First-principles data

| Compound | Symmetry | Functional | Result |
|---|---|---|---|
| Rh2Cd3 | P-3m1 | MACE-MPA-0 (machine-learned potential) | volume of the conventional unit cell 99.72 Å³; number of atoms in the cell 5 |
| Cu2GeTe3 | Pnma | r²SCAN | volume of the conventional unit cell (Z = 4) 666.0 Å³ |